DFT results

Within r²SCAN+rVV10, C10H18I2O4Sn in C2/c is found to have a field gradient Vzz (Sn) of -48.4 ×10²¹ V/m², a field gradient's asymmetry (Sn) of 0.03, a field gradient Vzz (I) of 45.0 ×10²¹ V/m², a field gradient's asymmetry (I) of 0.12, a quadrupole coupling size (I) of 748 MHz and a highest NQR line (I) of 224 MHz.
Within r²SCAN+U, Na2CuP4O12 in C2/c is found to have a field gradient Vzz (Na) of 1.77 ×10²¹ V/m², a field gradient's asymmetry (Na) of 0.39, a quadrupole coupling size (Na) of 4.45 MHz, a highest NQR line (Na) of 2.28 MHz, a field gradient Vzz (Cu) of -19.2 ×10²¹ V/m² and a field gradient's asymmetry (Cu) of 0.04.
Within DFT-r2SCAN, the Mg-Pt-Au compound Mg2PtAu in P4/mmm is found to have a field gradient Vzz (Mg) of -0.07 ×10²¹ V/m², a field gradient's asymmetry (Mg) of 0.50, a quadrupole coupling size (Mg) of 0.330 MHz and a highest NQR line (Mg) of 0.095 MHz.
the tantalum chromium germanide Ta2Cr3Ge in R-3m was studied in DFT-r2SCAN, where its field gradient Vzz (Ta) equals -9.97 ×10²¹ V/m², its field gradient's asymmetry (Ta) equals 0.00, its quadrupole coupling size (Ta) equals 764 MHz, its highest NQR line (Ta) equals 164 MHz, its field gradient Vzz (Cr) equals 6.35 ×10²¹ V/m² and its field gradient's asymmetry (Cr) equals 0.60.
Within r²SCAN+rVV10, Cl1 Ir1 Se1 in P3m1 is found to have a field gradient Vzz (Se) of -21.0 ×10²¹ V/m², a field gradient's asymmetry (Se) of 0.00, a field gradient Vzz (Cl) of 0.63 ×10²¹ V/m², a field gradient's asymmetry (Cl) of 0.00, a quadrupole coupling size (Cl) of 1.24 MHz and a highest NQR line (Cl) of 0.621 MHz.
Ag1 Cl6 Rb1 Se1 in P312 was studied in r²SCAN+rVV10, where its field gradient Vzz (Se) equals -0.036 ×10²¹ V/m², its field gradient's asymmetry (Se) equals 0.07, its field gradient Vzz (Cl) equals 21.1 ×10²¹ V/m², its field gradient's asymmetry (Cl) equals 0.25, its quadrupole coupling size (Cl) equals 41.7 MHz and its highest NQR line (Cl) equals 21.1 MHz.
Within DFT-r2SCAN, the lanthanum platinum antimonide LaPt5Sb in R-3 is found to have a field gradient Vzz (Sb) of -27.2 ×10²¹ V/m², a field gradient's asymmetry (Sb) of 0.00, a quadrupole coupling size (Sb) of 357 MHz and a highest NQR line (Sb) of 107 MHz.
Within r²SCAN+rVV10, Ge1 Pb1 S4 Sr1 in P2_1/m is found to have a field gradient Vzz (Sr) of -4.06 ×10²¹ V/m², a field gradient's asymmetry (Sr) of 0.60, a quadrupole coupling size (Sr) of 29.9 MHz, a highest NQR line (Sr) of 4.84 MHz, a field gradient Vzz (Pb) of -6.47 ×10²¹ V/m² and a field gradient's asymmetry (Pb) of 0.78.
Within DFT-r2SCAN, the Ca-Ag-Sn compound CaAgSn2 in I4/mmm is found to have a field gradient Vzz (Ca) of 0.28 ×10²¹ V/m², a field gradient's asymmetry (Ca) of 0.00, a quadrupole coupling size (Ca) of 0.274 MHz, a highest NQR line (Ca) of 0.059 MHz, a field gradient Vzz (Ag) of 1.29 ×10²¹ V/m² and a field gradient's asymmetry (Ag) of 0.00.
Within r²SCAN+U+rVV10, the sodium silver vanadium chloride Na4AgVCl8 in Cmmm is found to have a field gradient Vzz (V) of -8.47 ×10²¹ V/m², a field gradient's asymmetry (V) of 0.04, a quadrupole coupling size (V) of 10.7 MHz and a highest NQR line (V) of 2.28 MHz.
Nb2Pd9Ga in P4/mmm was studied in DFT-r2SCAN, where its field gradient Vzz (Nb) equals 1.73 ×10²¹ V/m², its field gradient's asymmetry (Nb) equals 0.00, its quadrupole coupling size (Nb) equals 13.4 MHz, its highest NQR line (Nb) equals 2.23 MHz, its field gradient Vzz (Ga) equals 0.33 ×10²¹ V/m² and its field gradient's asymmetry (Ga) equals 0.00.
Within r²SCAN+rVV10, CrUS4 in P2/m is found to have a field gradient Vzz (Cr) of -2.11 ×10²¹ V/m², a field gradient's asymmetry (Cr) of 0.60, a quadrupole coupling size (Cr) of 7.66 MHz and a highest NQR line (Cr) of 4.06 MHz.
the Nb-Fe-Ir-Pt compound NbFeIrPt in I-4m2 was studied in DFT-r2SCAN, where its field gradient Vzz (Nb) equals -1.05 ×10²¹ V/m², its field gradient's asymmetry (Nb) equals 0.00, its quadrupole coupling size (Nb) equals 8.12 MHz, its highest NQR line (Nb) equals 1.35 MHz, its field gradient Vzz (Fe) equals 5.28 ×10²¹ V/m² and its field gradient's asymmetry (Fe) equals 0.00.
Within r²SCAN+rVV10, the potassium thallium chloride KTl3Cl4 in Cmmm is found to have a field gradient Vzz (K) of 0.08 ×10²¹ V/m², a field gradient's asymmetry (K) of 0.50, a quadrupole coupling size (K) of 0.117 MHz and a highest NQR line (K) of 0.061 MHz.
Within DFT-r2SCAN, the Ba-Ni-Ag compound BaNi3Ag2 in P6/mmm is found to have a field gradient Vzz (Ba) of 7.71 ×10²¹ V/m², a field gradient's asymmetry (Ba) of 0.00, a quadrupole coupling size (Ba) of 44.0 MHz, a highest NQR line (Ba) of 22.0 MHz, a field gradient Vzz (Ni) of 1.60 ×10²¹ V/m² and a field gradient's asymmetry (Ni) of 0.59.
Within DFT-r2SCAN, the La-Cu-Ga compound LaCuGa4 in Cmcm is found to have a field gradient Vzz (La) of -4.23 ×10²¹ V/m², a field gradient's asymmetry (La) of 0.78, a quadrupole coupling size (La) of 21.1 MHz, a highest NQR line (La) of 4.22 MHz, a field gradient Vzz (Cu) of 0.50 ×10²¹ V/m² and a field gradient's asymmetry (Cu) of 0.39.
the radium manganese nitride Ra3MnN3 in P6_3/m was studied in r²SCAN+rVV10, where its field gradient Vzz (Ra) equals 19.3 ×10²¹ V/m², its field gradient's asymmetry (Ra) equals 0.31, its field gradient Vzz (Mn) equals 4.73 ×10²¹ V/m², its field gradient's asymmetry (Mn) equals 0.00, its quadrupole coupling size (Mn) equals 37.8 MHz and its highest NQR line (Mn) equals 11.3 MHz.
the strontium palladium copper germanide Sr2Pd4CuGe3 in P-4m2 was studied in DFT-r2SCAN, where its field gradient Vzz (Sr) equals -0.73 ×10²¹ V/m², its field gradient's asymmetry (Sr) equals 0.10, its quadrupole coupling size (Sr) equals 5.35 MHz, its highest NQR line (Sr) equals 0.891 MHz, its field gradient Vzz (Cu) equals 2.00 ×10²¹ V/m² and its field gradient's asymmetry (Cu) equals 0.00.
Within DFT-r2SCAN, the La-Ru-In compound La8RuIn3 in P6_3mc is found to have a field gradient Vzz (Ru) of 4.21 ×10²¹ V/m², a field gradient's asymmetry (Ru) of 0.00, a quadrupole coupling size (Ru) of 46.8 MHz, a highest NQR line (Ru) of 14.0 MHz, a field gradient Vzz (In) of -3.14 ×10²¹ V/m² and a field gradient's asymmetry (In) of 0.54.
Within r²SCAN+U, Na3NiGa2O6 in C2/m is found to have a field gradient Vzz (Ni) of 8.16 ×10²¹ V/m², a field gradient's asymmetry (Ni) of 0.22, a quadrupole coupling size (Ni) of 32.0 MHz, a highest NQR line (Ni) of 16.1 MHz, a field gradient Vzz (Ga) of -4.10 ×10²¹ V/m² and a field gradient's asymmetry (Ga) of 0.61.
Within r²SCAN+U+rVV10, CuSeO4·5H2O in P-1 is found to have a field gradient Vzz (Se) of 1.80 ×10²¹ V/m² and a field gradient's asymmetry (Se) of 0.61.
Within r²SCAN+rVV10, C17H19NO2 in P-1 is found to have a field gradient Vzz (N) of -8.92 ×10²¹ V/m², a field gradient's asymmetry (N) of 0.15, a quadrupole coupling size (N) of 4.41 MHz and a highest NQR line (N) of 3.47 MHz.
Within r²SCAN+rVV10, Pt1 Se2 Te1 Y4 in P2/m is found to have a field gradient Vzz (Te) of 4.20 ×10²¹ V/m² and a field gradient's asymmetry (Te) of 0.24.
C11H9ClN4OS2 in P-1 was studied in r²SCAN+rVV10, where its field gradient Vzz (O) equals -13.5 ×10²¹ V/m², its field gradient's asymmetry (O) equals 0.43, its quadrupole coupling size (O) equals 8.37 MHz, its highest NQR line (O) equals 2.43 MHz, its field gradient Vzz (Cl) equals 34.5 ×10²¹ V/m² and its field gradient's asymmetry (Cl) equals 0.14.
Within r²SCAN+rVV10, the strontium nickel antimonide Sr3Ni2Sb4 in C2/m is found to have a field gradient Vzz (Ni) of 3.90 ×10²¹ V/m², a field gradient's asymmetry (Ni) of 0.56, a quadrupole coupling size (Ni) of 15.3 MHz and a highest NQR line (Ni) of 8.03 MHz.
Within r²SCAN+rVV10, Br3 O1 Sc2 in C2/m is found to have a field gradient Vzz (O) of -0.70 ×10²¹ V/m², a field gradient's asymmetry (O) of 0.46, a quadrupole coupling size (O) of 0.431 MHz and a highest NQR line (O) of 0.125 MHz.
Sc6As2TeSe3 in C2/m was studied in DFT-r2SCAN, where its field gradient Vzz (As) equals 0.41 ×10²¹ V/m², its field gradient's asymmetry (As) equals 0.52, its quadrupole coupling size (As) equals 3.10 MHz, its highest NQR line (As) equals 1.62 MHz, its field gradient Vzz (Te) equals 2.61 ×10²¹ V/m² and its field gradient's asymmetry (Te) equals 0.52.
Cu1 Dy3 Se7 Si1 in P6_3 was studied in DFT-r2SCAN, where its field gradient Vzz (Cu) equals 8.10 ×10²¹ V/m², its field gradient's asymmetry (Cu) equals 0.00, its quadrupole coupling size (Cu) equals 43.1 MHz, its highest NQR line (Cu) equals 21.5 MHz, its field gradient Vzz (Si) equals -0.66 ×10²¹ V/m² and its field gradient's asymmetry (Si) equals 0.00.
Within r²SCAN+U, Mn2 O6 Sb1 V1 in P2_1/c is found to have a field gradient Vzz (Mn) of -4.19 ×10²¹ V/m², a field gradient's asymmetry (Mn) of 0.36, a quadrupole coupling size (Mn) of 33.5 MHz, a highest NQR line (Mn) of 9.80 MHz, a field gradient Vzz (V) of -5.96 ×10²¹ V/m² and a field gradient's asymmetry (V) of 0.63.
the potassium silver tin telluride K2Ag2SnTe4 in Fmm2 was studied in r²SCAN+rVV10, where its field gradient Vzz (K) equals 1.35 ×10²¹ V/m², its field gradient's asymmetry (K) equals 0.30, its quadrupole coupling size (K) equals 1.96 MHz, its highest NQR line (K) equals 0.998 MHz, its field gradient Vzz (Ag) equals -3.44 ×10²¹ V/m² and its field gradient's asymmetry (Ag) equals 0.09.
Within DFT-r2SCAN, Na3Li2ReO6 in C2/m is found to have a field gradient Vzz (Li) of 0.042 ×10²¹ V/m², a field gradient's asymmetry (Li) of 0.33, a quadrupole coupling size (Li) of 0.041 MHz, a highest NQR line (Li) of 0.021 MHz, a field gradient Vzz (Re) of -4.64 ×10²¹ V/m² and a field gradient's asymmetry (Re) of 0.70.
Within DFT-r2SCAN, the La-Rh-Al compound La2RhAl3 in R-3m is found to have a field gradient Vzz (La) of 5.70 ×10²¹ V/m², a field gradient's asymmetry (La) of 0.00, a quadrupole coupling size (La) of 28.4 MHz, a highest NQR line (La) of 6.08 MHz, a field gradient Vzz (Rh) of 1.49 ×10²¹ V/m² and a field gradient's asymmetry (Rh) of 0.00.